Simulation summary

1. monoclinic Be7SiN6 [Pc], window: 880 1010: DFT (r2SCAN) maximum IR mode intensity (880–1010 cm⁻¹) 719 km/mol per formula unit, integrated infrared intensity per unit volume over the 880–1010 cm⁻¹ region 27.06 km/mol per Å³, strongest IR line intensity at 880–1010 cm⁻¹ normalized to the sum over the entire spectrum 4 %, highest zone-centre vibrational wavenumber excluding the longitudinal-optical (LO) shift 1076 cm^-1